## karrooite (magnesium dititanate), temperature: 300, mass of: Mg, mass: 55.9
Boltzmann equation in r²SCAN, with Mg's mass set to 55.9 results
orientation-averaged phonon thermal conductivity at room temperature from the Boltzmann transport equation using r²SCAN and a modified mass for one element: 8.92 W/m·K
maximum directional κL at room temperature from the r2SCAN phonon Boltzmann transport equation with one element's mass modified: 9.66 W/m·K
r2SCAN BTE phonon thermal conductivity κph in the direction of poorest heat conduction at room temperature, with one element assigned a different mass: 8.37 W/m·K
ratio of κph along the most conductive direction to that along the least conductive at room temperature with one element assigned a different mass (Boltzmann transport, r²SCAN meta-GGA): 1.15
orientationally averaged lattice thermal conductivity κl at room temperature with monoisotopic elements and mass substitution on one species (Peierls–Boltzmann equation, r2SCAN): 8.98 W/m·K
average phonon linewidth-to-frequency ratio at room temperature from the r2SCAN Boltzmann transport equation with the mass of one element modified: 2.95 %

## SnGa4Sb2Te (space group I-42m, #121), temperature: 300, mass of: Ga, mass: 27.0
Boltzmann equation in r²SCAN+rVV10, with Ga's mass set to 27 results
orientation-averaged phonon thermal conductivity at room temperature from the Boltzmann transport equation using r²SCAN and a modified mass for one element: 21.66 W/m·K
maximum directional κL at room temperature from the r2SCAN phonon Boltzmann transport equation with one element's mass modified: 22.78 W/m·K
r2SCAN BTE phonon thermal conductivity κph in the direction of poorest heat conduction at room temperature, with one element assigned a different mass: 19.42 W/m·K
ratio of κph along the most conductive direction to that along the least conductive at room temperature with one element assigned a different mass (Boltzmann transport, r²SCAN meta-GGA): 1.17
orientationally averaged lattice thermal conductivity κl at room temperature with monoisotopic elements and mass substitution on one species (Peierls–Boltzmann equation, r2SCAN): 22.57 W/m·K
average phonon linewidth-to-frequency ratio at room temperature from the r2SCAN Boltzmann transport equation with the mass of one element modified: 0.61 %

## NaCl-type barium polonide, temperature: 300, mass of: Po, mass: 90.0
Boltzmann equation in r²SCAN, with Po's mass set to 90 results
orientation-averaged phonon thermal conductivity at room temperature from the Boltzmann transport equation using r²SCAN and a modified mass for one element: 6.64 W/m·K
maximum directional κL at room temperature from the r2SCAN phonon Boltzmann transport equation with one element's mass modified: 6.64 W/m·K
r2SCAN BTE phonon thermal conductivity κph in the direction of poorest heat conduction at room temperature, with one element assigned a different mass: 6.64 W/m·K
ratio of κph along the most conductive direction to that along the least conductive at room temperature with one element assigned a different mass (Boltzmann transport, r²SCAN meta-GGA): 1.00
orientationally averaged lattice thermal conductivity κl at room temperature with monoisotopic elements and mass substitution on one species (Peierls–Boltzmann equation, r2SCAN): 6.68 W/m·K
average phonon linewidth-to-frequency ratio at room temperature from the r2SCAN Boltzmann transport equation with the mass of one element modified: 1.06 %

## Cu2CdGeSeS3 (space group Cm), temperature: 300, mass of: Ge, mass: 118.7
Boltzmann equation in r²SCAN, with Ge's mass set to 118.7 results
orientation-averaged phonon thermal conductivity at room temperature from the Boltzmann transport equation using r²SCAN and a modified mass for one element: 4.68 W/m·K
maximum directional κL at room temperature from the r2SCAN phonon Boltzmann transport equation with one element's mass modified: 5.24 W/m·K
r2SCAN BTE phonon thermal conductivity κph in the direction of poorest heat conduction at room temperature, with one element assigned a different mass: 4.04 W/m·K
ratio of κph along the most conductive direction to that along the least conductive at room temperature with one element assigned a different mass (Boltzmann transport, r²SCAN meta-GGA): 1.30
orientationally averaged lattice thermal conductivity κl at room temperature with monoisotopic elements and mass substitution on one species (Peierls–Boltzmann equation, r2SCAN): 4.72 W/m·K
average phonon linewidth-to-frequency ratio at room temperature from the r2SCAN Boltzmann transport equation with the mass of one element modified: 3.01 %

## Ga4GeSb2Te (space group I-4, #82), temperature: 300, mass of: Ge, mass: 127.6
Boltzmann equation in r²SCAN, with Ge's mass set to 127.6 results
orientation-averaged phonon thermal conductivity at room temperature from the Boltzmann transport equation using r²SCAN and a modified mass for one element: 14.55 W/m·K
maximum directional κL at room temperature from the r2SCAN phonon Boltzmann transport equation with one element's mass modified: 15.17 W/m·K
r2SCAN BTE phonon thermal conductivity κph in the direction of poorest heat conduction at room temperature, with one element assigned a different mass: 13.32 W/m·K
ratio of κph along the most conductive direction to that along the least conductive at room temperature with one element assigned a different mass (Boltzmann transport, r²SCAN meta-GGA): 1.14
orientationally averaged lattice thermal conductivity κl at room temperature with monoisotopic elements and mass substitution on one species (Peierls–Boltzmann equation, r2SCAN): 14.96 W/m·K
average phonon linewidth-to-frequency ratio at room temperature from the r2SCAN Boltzmann transport equation with the mass of one element modified: 0.61 %